Calculated properties

AuHf3C (space group Cmcm, No. 63) by r2SCAN => 5d-projected electron count per Hf site in the occupied bands 3.0, EF-referenced center of mass of the occupied Hf 5d partial DOS -2.49 eV, 5d-projected electron count per Au site in the occupied bands 9.4, EF-referenced center of mass of the occupied Au 5d partial DOS -5.56 eV, 2p-projected electron count per C site in the occupied bands 3.4, EF-referenced center of mass of the occupied C 2p partial DOS -3.44 eV
6H-CsNiF3 (space group P63/mmc) by r2SCAN+U => saturation magnetization 0.10 T; vs measured: CsNiF3 (phase not stated): saturation moment per atom = 0.12 μB (4.2 K, not the form ordering near 2.7 K)
Zn4AuCuPt2La2 (space group P-4m2, No. 115), +1.5% [110] uniaxial strain by r2SCAN => strain averaged over the two transverse directions -0.700 %
Y2Pt2O7 (space group Fd-3m) by r2SCAN+SOC => bandgap (r2SCAN, SOC included) 1.75 eV